With GGA-PBE, we obtain for GdYN2 (R-3m) a unit cell volume (hexagonal axes) of 181.4 Å³ and a number of formula units Z of 3. With GGA-PBE, we obtain for Cs1 F7 W1 (R3m) a unit cell volume (hexagonal axes) of 530.8 Å³, a number of atoms in the cell of 27 and a volume per atom of 19.66 Å³.